DFT results

## O₅Pd₂Y₂ in P4₂/m, 600 K
r2SCAN meta-GGA results
lattice thermal conductivity (κl) along [100]: 3.2 W/(m·K)
b-axis lattice thermal conductivity: 3.2 W/(m·K)
c-axis lattice thermal conductivity: 4.4 W/(m·K)